Simulation summary

Q: What does r²SCAN give for Fe2NbVO6 (R3)?
A: The formation energy is -2.22 eV/atom.

Q: What does r2SCAN+rVV10 give for the barium bismuth bromide Ba3BiBr3 (Pm-3m)?
A: The formation energy is -2.01 eV/atom.